Calculated properties

Crystal	Symmetry	experimental value	Method	Result
ClH3Li4O3	P21/m, monoclinic	-	DFT-r2SCAN	density ρ 1.57 g/cm3; decomposition energy (negative if stable) -8 meV/atom; E_coh 3.83 eV per atom
Mg2SSe	I-42d, tetragonal	-	DFT-PBE	density ρ 2.66 g/cm3; decomposition energy (negative if stable) 14 meV/atom; E_coh 3.51 eV per atom
molybdenum technetium bromide MoTcBr7	Amm2, orthorhombic	-	r2SCAN+rVV10	density ρ 4.51 g/cm3; E_coh 3.15 eV per atom
Cl2N2Nb4P	R3m, rhombohedral	-	DFT-PBE	density ρ 5.59 g/cm3; decomposition energy (negative if stable) 164 meV/atom; E_coh 5.98 eV per atom; N(EF) 0.49 per eV per atom
Li4TiV3O8	C2/m	-	r2SCAN+U	density ρ 4.10 g/cm3; decomposition energy (negative if stable) 3 meV/atom
γ-PdCl2	P21/c	PdCl2 (orthorhombic, Pnnm): density = 4 g/cm³ (291 K); PdCl2 (phase not stated): cohesive energy = 2.83 eV per atom (heats of formation)	r2SCAN+rVV10	density ρ 4.53 g/cm3; decomposition energy (negative if stable) -124 meV/atom; E_coh 3.07 eV per atom
potassium titanium fluoride KTiF5	P63/mmc, hexagonal	-	DFT-PBE	density ρ 1.29 g/cm3; decomposition energy (negative if stable) 3 meV/atom; E_coh 5.00 eV per atom
calcium scandium telluride CaSc2Te4	R-3m, rhombohedral	-	DFT-PBE	density ρ 4.74 g/cm3; decomposition energy (negative if stable) 49 meV/atom; E_coh 4.13 eV per atom
lithium silver boride Li3AgB2	P3m1, trigonal	-	DFT-r2SCAN	density ρ 3.13 g/cm3; E_coh 3.48 eV per atom; N(EF) 0.24 per eV per atom
Rb2NiPdF6	P4/mmm	-	r2SCAN+U	density ρ 5.08 g/cm3
rubidium thallium chromium selenide RbTl2Cr3Se6	C2/m, monoclinic	-	DFT-r2SCAN	density ρ 6.49 g/cm3; decomposition energy (negative if stable) 13 meV/atom; E_coh 3.39 eV per atom
sodium carbide NaC3	P63/mmc, hexagonal	-	r2SCAN+rVV10	density ρ 1.60 g/cm3; decomposition energy (negative if stable) 16 meV/atom; E_coh 6.05 eV per atom; N(EF) 0.28 per eV per atom